Calculated properties

Crystal, Symmetry, Theory, Result
B2 potassium iodide, -, r²SCAN+rVV10, cell volume 76.12 Å³; number of formula units Z 1
K2Sb4S7, C2/c, PET-OMAD-S (machine-learned potential), unit cell volume (Z = 4) 1375 Å³
Sc4FeAl3, "P4/mmm, #123", r2SCAN, cell volume V 148.4 Å³; number of formula units Z 1
Pb4HgSnS6, "P-3m1, #164", PBEsol, cell volume 297.2 Å³; number of atoms in the cell 12; volume per atom 24.77 Å³
LaTi2O6, "I-42m, #121", r2SCAN, unit cell volume 230.0 Å³; number of atoms in the cell 18
Mn3Co6Ge2As, "P-3m1, #164", r2SCAN, conventional cell volume 138.8 Å³; number of atoms in the cell 12
SmRhO3, "P2_1/m, #11", r²SCAN+rVV10, unit cell volume (Z = 6) 350.4 Å³
Ta3Nb2Mo, Cmmm, PBEsol, cell volume V 205.7 Å³; number of atoms in the cell 12
TiMoN, "I4_1md, #109", PBEsol, unit-cell volume 141.9 Å³; number of atoms in the cell 12
BaTa4S6, P4/mmm, WC, unit-cell volume (Z = 1) 212.9 Å³
Ba2PtAg, P21/m, r2SCAN, volume of the unit cell (8 atoms) 259.4 Å³
YAgTe2, "P2_12_12_1, #19", PET-OMat-S (machine-learned potential), unit cell volume 480.9 Å³; number of formula units Z 4; volume per atom 30.06 Å³
Hg2Ba4CoCuO8, "I4/mmm, #139", PBEsol, volume of the unit cell 572.3 Å³; number of atoms in the cell 32
SrAg2Ga2, "I4/mmm, #139", mBEEF, volume of the conventional unit cell 222.1 Å³; number of formula units Z 2
ZrTaN2, "P-3m1, #164", PBE, unit cell volume (Z = 1) 46.81 Å³; volume per atom 11.70 Å³
HfFe2Si2, Pbcm, r2SCAN, volume of the conventional unit cell (20 atoms) 263.0 Å³
GeTc2O6, "P4_2/mnm, #136", HSE06, cell volume (Z = 2) 187.0 Å³; volume per atom 10.39 Å³
SrCaIr3Rh, "R-3m, #166", PET-MAD-S 1.6 (machine-learned potential), "conventional cell volume (hexagonal axes, 36 atoms) 661.5 Å³"
Ti2Pt3Se10, "P-3m1, #164", GFN1-xTB (tight binding), volume of the unit cell 280.9 Å³; number of atoms in the cell 15; volume per atom 18.73 Å³
NbMo2Ir, "Ama2, #40", PBEsol, cell volume (Z = 4) 249.5 Å³
TcCo2RuP2, "Pmn2_1, #31", r2SCAN, volume of the conventional unit cell 139.6 Å³; number of atoms in the cell 12
In5As3Sb2, "Imm2, #44", PBE, conventional cell volume 643.9 Å³; number of atoms in the cell 20; volume per atom 32.19 Å³
InSb2Se, "P-1, #2", r2SCAN, conventional cell volume (Z = 2) 277.8 Å³
Cd4ZnSe5, "Imm2, #44", PBE+D3, unit cell volume 550.9 Å³; number of atoms in the cell 20; volume per atom 27.55 Å³
MgCd5, "P-62m, #189", PBEsol, cell volume 124.1 Å³; number of atoms in the cell 6
α-BaZn2As2, Pnma, r²SCAN+rVV10, cell volume V 455.8 Å³; number of atoms in the cell 20
GaGeSi2N5, P21/c, r2SCAN, volume of the conventional unit cell 410.4 Å³; number of formula units Z 4
Ag2ZrCl6, P-31m, PBEsol, volume of the unit cell (9 atoms) 210.4 Å³
Ag2CuPtO4, "P2/m, #10", r2SCAN, volume of the unit cell (Z = 1) 105.1 Å³
Sr2LaFe3O9, P-3c1, r²SCAN+U, unit cell volume 349.5 Å³; number of formula units Z 2
Ga2AlAs3, "Imm2, #44", revPBE+D3(BJ), unit cell volume 269.8 Å³; number of formula units Z 2; volume per atom 22.48 Å³
Fe9Co7, "Pm-3m, #221", PBE, unit-cell volume (16 atoms) 184.0 Å³